Computed values

Tl3Pb2NpSe6 (thallium lead neptunium selenide) (C2/m, No. 12); r2SCAN+rVV10; mean Bader basin volume V_Bader of Tl 30.7 Å3; mean Bader basin volume V_Bader of Pb 25.7 Å3; mean Bader basin volume V_Bader of Np 20.0 Å3; mean Bader basin volume V_Bader of Se 32.3 Å3
C14H28Eu2N4O24 (P-1); r2SCAN+rVV10; first-neighbor distance r(H–O) 0.97 angstrom; first-neighbor distance r(H–C) 1.08 angstrom; first-neighbor distance r(C–O) 1.25 angstrom; first-neighbor distance r(N–C) 1.32 angstrom; first-neighbor distance r(Eu–O) 2.39 angstrom
Y3Sc2Mg2 (Cmmm); DFT-r2SCAN; D(EF) 0.70 per eV per atom
TlLiCd3O4 (thallium lithium cadmium oxide) (Cm, No. 8); DFT-PBEsol (remark: without LO-TO splitting); highest phonon wavenumber at q = 0 (without LO–TO splitting) 520 cm⁻¹